Within r²SCAN, the 193Ir nuclear gamma resonance (NGR) spectrum of Ir5Mo in No. 189 is found to have a mean IS (vs. metallic Ir) of 0.26 mm/s.